Computed values

| Crystal | Symmetry | System | Functional | Electronic DOS in a window of about ±0.2 eV centered on the Fermi energy [states/eV per atom] |
|---|---|---|---|---|
| AsSb5 | Cm | -2.4% biaxial strain in the (001) plane, other dimensions held | LDA | 0.147 |